Calculated properties

LaCr3As3 (P1)
functional: r²SCAN+rVV10
theoretical density: 6.64 g/cm³
E_hull (compound itself excluded from the hull): 206 meV/atom
cohesive energy: 4.07 eV per atom
DOS at E_F: 0.39 per eV per atom

MgMoCo (P4/nmm)
functional: r2SCAN meta-GGA
theoretical density: 6.28 g/cm³
E_hull (compound itself excluded from the hull): 156 meV/atom
cohesive energy: 3.87 eV per atom
DOS at E_F: 0.80 per eV per atom